Calculated properties

formula; symmetry; theory; result
Ta2NbRh3; #123; r2SCAN; "shear modulus 85.7 GPa; Young's modulus 231 GPa; Poisson ratio 0.35; density 13.5 g/cm³; hydrostatic bulk modulus 248 GPa; universal anisotropy index 1.5"
TbRhSb; #62; r2SCAN; "shear modulus 45 GPa; Young's modulus 120 GPa"
MgAg5Au4; P-1; r2SCAN; "shear modulus 29 GPa; Young's modulus 80 GPa"
Mg4In7Al; #164; r2SCAN; "shear modulus 12.5 GPa; Young's modulus 34.5 GPa; Poisson ratio 0.38; density 5.47 g/cm³; hydrostatic bulk modulus 45.3 GPa; universal anisotropy index 0.91"
Ca2Cu4GeAs3; P-4m2; r2SCAN; "shear modulus 32.5 GPa; Young's modulus 86.8 GPa; Poisson ratio 0.34; density 6.02 g/cm³; hydrostatic bulk modulus 87.7 GPa; universal anisotropy index 0.19"
Dy2Pd2Pb; #127; r2SCAN; "shear modulus 30 GPa; Young's modulus 82 GPa"
NaFe3Zr2O9; #165; r2SCAN; "shear modulus 71 GPa; Young's modulus 188 GPa"
LaNb2O6; #12; r2SCAN; "shear modulus 61 GPa; Young's modulus 159 GPa"